Simulation summary

| Compound | Symmetry | Functional | Mean Bader charge (Na) [e] | Mean Bader charge (Ra) [e] | Mean Bader charge (Br) [e] |
|---|---|---|---|---|---|
| RaNa4Br6 | Cmcm | r²SCAN+rVV10 | 0.87 | 1.59 | -0.85 |